First-principles data

Q: What does PET-MAD-S 1.6 (machine-learned potential) give for Li₂HN [R3m]?
A: The cell volume V (hexagonal axes, Z = 3) is 99.19 Å³.

Q: What does SevenNet-0 (machine-learned potential) give for Co₆TaHfSc₄ [I4/mmm]?
A: The cell volume (24 atoms) is 363.8 Å³.

Q: What does r2SCANh+SOC give for HgCd₂Se₂S [Cm]?
A: The volume of the unit cell is 662.3 Å³ and the number of atoms in the cell is 24.

Q: What does r2SCAN meta-GGA give for Lu3BiO6 [Ibca]?
A: The cell volume is 1176 Å³ and the number of formula units Z is 8.

Q: What does SevenNet-l3i5 (machine-learned potential) give for Mn6IrPd [P-6m2]?
A: The unit cell volume (Z = 1) is 95.71 Å³.

Task: estimate the PET-OMAD-S (machine-learned potential) result for AgNbO3 [Cmcm].
Answer: volume of the conventional unit cell (40 atoms) 476.9 Å³

Q: What does PET-OMat-S (machine-learned potential) give for GaIn₂Pt₅ [Pbam]?
A: The cell volume V (16 atoms) is 266.7 Å³ and the volume per atom is 16.67 Å³.

Q: What does HSE06 hybrid DFT give for LiZrRhSn [F-43m]?
A: The cell volume V (Z = 4) is 263.9 Å³.